DFT results

Formula; Space group; System; Method; Remark; Result
CrFe7; I4/mmm; -; DFT-r2SCAN; -; "colour CIELAB (L*) 82; colour CIELAB (a*) 0.00; colour CIELAB (b*) 5; colour CIELAB (C*) 5"
LiSb3O4Cl2; Amm2; -; DFT-PBEsol; -; bulk modulus 56 GPa
Pt3Ag2Cu2; C2/m; -; DFT-r2SCAN; -; bulk modulus 179 GPa
La3PtIn11; P4/mmm; -; DFT-r2SCAN; -; "states at the Fermi level per eV per atom of its element (La 5d) 0.51; states at the Fermi level per eV per atom of its element (La 4f) 0.14; states at the Fermi level per eV per atom of its element (Pt 5d) 0.22; states at the Fermi level per eV per atom of its element (In 5s) 0.084; states at the Fermi level per eV per atom of its element (In 5p) 0.28"
Na2MgGeO4; Pc; free holes; HSE06 with spin–orbit coupling; The holes are so heavy that they may hop rather than move in bands, which the calculation assumes; "Seebeck coefficient at 300 K (doping 1e+18 per cm³) 770 μV/K; Seebeck coefficient at 300 K (doping 1e+19 per cm³) 572 μV/K; Seebeck coefficient at 300 K (doping 1e+20 per cm³) 375 μV/K; Seebeck coefficient at 300 K (doping 1e+21 per cm³) 188 μV/K"
Zn2GeTe4; I-4; temperature: 300; derived from AMSET without the carriers' screening of phonons (r²SCAN's bands fitted to HSE06's, with spin-orbit coupling), and from the phonons' Boltzmann equation (r²SCAN+rVV10); -; peak figure of merit with electrons at 600 K for the lattice scaled from 300 K 0.37
GeS; P4/nmm; -; r²SCAN+rVV10; -; "field gradient Vzz (Ge) -7.06 ×10²¹ V/m²; field gradient's asymmetry (Ge) 0.00; quadrupole coupling size (Ge) 33.5 MHz; highest NQR line (Ge) 5.58 MHz; field gradient Vzz (S) -0.31 ×10²¹ V/m²; field gradient's asymmetry (S) 0.00"
Sc4Pt2In5; P2/m; -; DFT-r2SCAN; -; formation energy -0.8 eV/atom
Ba2Au2Sn; Immm; -; DFT-r2SCAN; -; "elastic constant (C44) 15.6 GPa; elastic constant (C55) 24.3 GPa; elastic constant (C66) 19.9 GPa"
La2Ga2Si; Cmcm; -; DFT-r2SCAN; -; "nearest neighbours (Ga–Ga) 2.50 Å; nearest neighbours (Ga–Si) 2.51 Å; nearest neighbours (La–Si) 3.19 Å; nearest neighbours (La–Ga) 3.21 Å"
Sc2SbSe; Pmmn; -; DFT-r2SCAN; -; states at the Fermi level 0.44 per eV per atom
CsLiF2; C2/c; -; r²SCAN shifted to the HSE06 gap; -; "refractive index at long wavelengths 1.49; electronic permittivity 2.21; refractive index at 589 nm 1.50; birefringence at long wavelengths 0.007; birefringence at 589 nm 0.008; Abbe number 84"